DFT results

WFe2P12 (Pbcn, orthorhombic)
functional: r2SCAN
W 5d orbital occupancy per atom: 5.3
EF-referenced center of mass of the occupied W 5d partial DOS: -3.03 eV
Fe 3d orbital occupancy per atom: 7.1
EF-referenced center of mass of the occupied Fe 3d partial DOS: -1.90 eV
P 3p orbital occupancy per atom: 3.4
EF-referenced center of mass of the occupied P 3p partial DOS: -4.88 eV

Rh3Pt2Ga3 (Immm, orthorhombic)
functional: r2SCAN
Ga 4p orbital occupancy per atom: 2.1
EF-referenced center of mass of the occupied Ga 4p partial DOS: -4.53 eV

Ra3SrCa2Mo2O12 (P-4m2, tetragonal)
functional: r2SCAN
Mo 4d orbital occupancy per atom: 3.3
DOS-weighted average of E − E_VBM over occupied Mo 4d states: -3.85 eV
O 2p orbital occupancy per atom: 5.1
DOS-weighted average of E − E_VBM over occupied O 2p states: -1.72 eV

BaAu2In2 (Pnma, orthorhombic)
functional: r2SCAN
Ba 5p orbital occupancy per atom: 6.0
EF-referenced center of mass of the occupied Ba 5p partial DOS: -13.80 eV
Au 5d orbital occupancy per atom: 9.7
EF-referenced center of mass of the occupied Au 5d partial DOS: -4.71 eV
In 5s orbital occupancy per atom: 1.4
EF-referenced center of mass of the occupied In 5s partial DOS: -5.35 eV